YZn3Mn4O12 in No. 204
functional: r2SCAN+U
density of states at the Fermi energy: 0.10 per eV per atom

Ba2ZnScSe5 in Cmc21
functional: r2SCAN+rVV10
11 component of the elastic stiffness tensor in Voigt notation: 87.1 GPa
12 component of the elastic stiffness tensor in Voigt notation: 27.2 GPa
13 component of the elastic stiffness tensor in Voigt notation: 37.3 GPa
22 component of the elastic stiffness tensor in Voigt notation: 47.9 GPa
23 component of the elastic stiffness tensor in Voigt notation: 33.0 GPa
33 component of the elastic stiffness tensor in Voigt notation: 59.1 GPa

HfGe2 (010) [Cmcm]/GaSb (100) [F-43m] stack
functional: r2SCAN+rVV10 with HSE06 band edges
remark: this method failed a lab check: a barrier's change between two metals on one substrate
E_c − E_F at the interface: 0.41 eV
E_F − E_v at the interface: 0.20 eV

KCeThTe6 in No. 38
functional: r2SCAN+rVV10
average partial charge on potassium by Bader partitioning: 0.81 e
average partial charge on cerium by Bader partitioning: 1.67 e
average partial charge on thorium by Bader partitioning: 2.00 e
average partial charge on tellurium by Bader partitioning: -0.75 e

Sr3OTe2 in C2/c
functional: r²SCAN
ρ: 4.60 g/cm³
E_hull (compound itself excluded from the hull): 45 meV atom⁻¹
cohesive energy per atom: 4.44 eV per atom

Pm2(CN2)S2 in No. 12
functional: r²SCAN
ΔH_f: -1.63 eV per atom

Cs3SbF8 in No. 186
functional: r²SCAN
energy above the hull (EAH): 0.0 meV atom⁻¹
cohesive energy per atom: 3.81 eV per atom
ρ: 4.62 g/cm³
ΔH_f (incl. SOC): -2.839 eV per atom

4H-carborundum in No. 186, (V_Si + O_i) complex
functional: HSE06
remark: v_Si–O_i can rearrange into a lower defect; v_Si can rearrange into a lower defect
binding energy of the complex (positive if bound) for V_Si× + O_i• ⇌ (V_Si–O_i)•: 3.67 eV
binding energy of the complex (positive if bound) for V_Si′ + O_i× ⇌ (V_Si–O_i)′: 2.62 eV

YAgGa2Al in I-4m2
functional: r²SCAN
nearest-neighbour Ga–Ga distance: 2.40 angstrom
Ag–Ga nearest-neighbor distance: 2.60 angstrom
Ga–Al nearest-neighbor distance: 2.60 angstrom
Y–Ga nearest-neighbor distance: 3.16 angstrom

Y4CuTe2Se in P2/m, (111) surface, ending in Y over Y and CuTe2Se
functional: r2SCAN+rVV10
work function Φ: 3.23 eV

CaRh2Ga2 in No. 139
functional: r²SCAN
EFG V_zz (Ca): -3.16 ×10²¹ V/m²
EFG asymmetry parameter η at the Ca site: 0.00
magnitude of the Ca quadrupole coupling constant: 3.12 MHz
highest Ca NQR frequency: 0.668 MHz
EFG V_zz (Rh): 6.79 ×10²¹ V/m²
EFG asymmetry parameter η at the Rh site: 0.00

Sr2LaBiO6 in No. 12
functional: r2SCAN shifted to the HSE06 gap
static refractive index n(0): 1.99
ε_inf: 3.94
index of refraction n for 589 nm light: 2.04
optical birefringence (λ → ∞): 0.028
589 nm birefringence: 0.030
Abbe no.: 24